First-principles data

We ran r²SCAN+rVV10 on lead magnesium fluoride (PbMg$_2$F$_6$) (#162) and found that its low-frequency dielectric constant is 9.

We ran r²SCAN on Cs2 F7 Sb1 (#225) (gap: own, wavelength: 589, thickness: 500) and found that its calculated offset of the absorption edge above E$_g$ is 0.06 eV, its calculated Kane energy parameter of the lowest vertical band-to-band transition is 0.66 eV, its variation of the optical absorption onset with polarisation is 0.00 eV, its linear absorption coefficient at a wavelength of 589 nm is 13.64 per μm, its photovoltaic efficiency limit for an absorber thickness of 500 nm is 18.3 % and its 589 nm refractive index is 0.10.

When ZnTe containing 10^15.9 Li atoms/cm³, grown at 500 °C and anion richness 1 (0 = anion-poor, 1 = anion-rich) is calculated with r²SCAN, the base-10 logarithm of the hole concentration per cm³ is 17.98, the acceptor binding energy is 0.0447 eV and the dopant chemical potential relative to saturation is -0.898 eV.

When sodium antimonite (#9) is calculated with r²SCAN, the highest Γ-point phonon frequency without LO–TO splitting is 691 cm^-1, the wavenumber of the most intense Raman band is 385 cm^-1, the absolute Raman efficiency of the dominant line at wavenumbers greater than 50 cm⁻¹ is 475.1 10⁻⁹ per cm and steradian, the total Raman scattering efficiency above 50 cm⁻¹ (excluding LO modes) is 1679.1 10⁻⁹ per cm and steradian and the integrated intensity of the strongest Raman peak relative to the total above 50 cm⁻¹ (LO modes excluded) is 28 %.

When Hg3 S1 Se3 Tl2 (#5) is calculated with r²SCAN+rVV10, the net magnetic moment μ is 0.0 μB/atom.

When C1 Cs3 Ni1 O5 (#2) is calculated with r²SCAN+U, the average volume per atom is 22 Å3/atom.

We ran PBE on DyPdAl (P-62m) and found that its formation energy from the elements is -0.9 eV atom⁻¹.

We ran PBE on lutetium palladium telluride (Lu$_7$Pd$_2$Te$_2$) (#44) and found that its crystal density is 9.89 g cm⁻³, its energy relative to the most stable decomposition products is -15 meV atom⁻¹, its E$_{coh}$ is 4.57 eV atom⁻¹ and its density of states at the Fermi energy is 0.83 per eV per atom.